First-principles data

formula & space group & system & method & offset of occupied surface levels above the VB edge [eV] & direction-averaged surface stress (tensile positive) [N/m] \\
\hline
PbGaO(BO$_{3}$) & Pnma & (001) slab, terminated by O over Pb, B, 2 O, O and 2 Ga & DFT (r2SCAN) & 1.68 & -0.1 \\